DFT results

Y$_2$Zr$_4$Al$_3$C$_3$ (C2/c) by r2SCAN → occupied C 2p band center relative to the Fermi level -2.74 eV
LaScTe$_2$ (R$\bar{3}$m) by r²SCAN+rVV10 → occupied Te 5s band center relative to the Fermi level -12.55 eV, electron occupation of the 5p subshell per tellurium atom 4.5, occupied Te 5p band center relative to the Fermi level -4.29 eV